DFT results

formula; symmetry; functional; energy of formation [eV/atom]
Nb3GaSi; Cmmm; r²SCAN; -0.61